{"formula": "rhombohedral Au3Mg2Sc2", "sg": "R-3m, no. 166", "xc": "DFT (r2SCAN)", "real permittivity ε′ at 633 nm": -9.8, "imaginary part of the dielectric function at 633 nm": 18}
{"formula": "cubic IrRhTiHf", "sg": "F-43m, no. 216", "xc": "DFT (r2SCAN)", "real permittivity ε′ at 633 nm": 0.14, "imaginary part of the dielectric function at 633 nm": 8.9}